Calculated properties

With r²SCAN+rVV10, we obtain for cubic Ag1 Br6 Cs2 Pu1 [#225] a magnetic moment of 0.00 μB/formula unit.
Calculations on CdI2-type cobalt(II) bromide with LDA (remark: other calculations of this phase find no net moment) yield a magnetic moment of 3.00 μB/formula unit.
With r2SCAN, we obtain for tetragonal Co2 Ni1 Ru1 [#123] (remark: not the ground state) a magnetic moment of 4.60 μB/formula unit.
Calculations on monoclinic K1 Li1 O1 [#12] with HSE06 yield a magnetic moment of 0.00 μB/formula unit.
Calculations on orthorhombic Fe7 Pd1 Pt8 [#65] with PBE (remark: another spin order may be lower) yield a magnetic moment of 23.35 μB/formula unit.
Calculations on tetragonal As2 Ba3 F4 Mg2 [#139] with r2SCAN yield a magnetic moment of 0.00 μB/formula unit.
With r2SCAN, we obtain for monoclinic Ce3 La2 N6 Y1 [#12] a magnetic moment of 0.00 μB/formula unit.
With PBEsol, we obtain for monoclinic Mg1 O4 Ti1 V1 [#8] (remark: not the ground state) a magnetic moment of 2.1 μB/formula unit.
With r²SCAN+U+rVV10, we obtain for tetragonal Cl7 Cr1 Rb3 [#127] a magnetic moment of 2.00 μB/formula unit.
With r2SCAN, we obtain for orthorhombic Ca2 Mo1 O4 [#61] a magnetic moment of 0.00 μB/formula unit.
With WC, we obtain for TiAu3Zn2 [P4/mmm] (remark: other calculations of this phase find no net moment) a magnetic moment of 0.83 μB/formula unit.
Calculations on cubic Cs2 F6 Th1 [#225] with r2SCAN yield a magnetic moment of 0.00 μB/formula unit.
Calculations on orthorhombic C1 Mn1 Mo1 [#31] with r2SCAN yield a magnetic moment of 0.00 μB/formula unit.
With r2SCAN, we obtain for RaPbGe [Pnma] a magnetic moment of 0.00 μB/formula unit.
With rVV10, we obtain for rhombohedral H1 I2 Nd1 [#160] (remark: not the ground state) a magnetic moment of 3.0 μB/formula unit.
Calculations on triclinic Cu1 Gd3 O6 [#2] with HSE06 (remark: other calculations of this phase find no net moment) yield a magnetic moment of 21.0 μB/formula unit.
Calculations on monoclinic As1 B7 O12 [#14] with r2SCAN yield a magnetic moment of 0.00 μB/formula unit.
With r2SCAN, we obtain for triclinic gadolinium pyrogermanate [#2] a magnetic moment of 0.00 μB/formula unit.
With r²SCAN+rVV10, we obtain for PbBi4S7 [P-3m1] a magnetic moment of 0.00 μB/formula unit.
Calculations on trigonal Bi2 Pb5 Te8 [#164] with r²SCANh yield a magnetic moment of 0.00 μB/formula unit.
With r2SCAN, we obtain for monoclinic Cr2 O6 Sb1 Y1 [#15] a magnetic moment of 0.00 μB/formula unit.
Calculations on ReRh2 [Cmcm] with r2SCAN yield a magnetic moment of 0.00 μB/formula unit.
Calculations on monoclinic Fe5 Ga1 Mn2 N8 [#8] with r2SCAN yield a magnetic moment of 3.00 μB/formula unit.
Calculations on Mg4CdO5 [P21/m] with r²SCANh yield a magnetic moment of 0.00 μB/formula unit.
Calculations on cubic Gd1 La1 Pt4 [#216] with PBEsol (remark: another spin order may be lower) yield a magnetic moment of 6.99 μB/formula unit.
Calculations on orthorhombic La2 Mn1 Ni1 Si4 [#38] with r2SCAN yield a magnetic moment of 0.00 μB/formula unit.
Calculations on rhombohedral B2 Co1 O6 Sc1 [#148] with r2SCAN yield a magnetic moment of 0.00 μB/formula unit.
Calculations on tetragonal Cl8 N4 P4 [#121] with r²SCAN+D4 yield a magnetic moment of 0.00 μB/formula unit.
Calculations on tetragonal Cu1 Hf7 O32 Zr8 [#121] with r2SCAN yield a magnetic moment of 0.00 μB/formula unit.
Calculations on trigonal Ir1 Ni1 O6 Pt1 [#163] with r2SCAN yield a magnetic moment of 1.00 μB/formula unit.
With LDA, we obtain for FeNiB [Ima2] a magnetic moment of 2.27 μB/formula unit.
Calculations on monoclinic Ir2 Ni1 Rh1 [#12] with r2SCAN yield a magnetic moment of 1.2 μB/formula unit.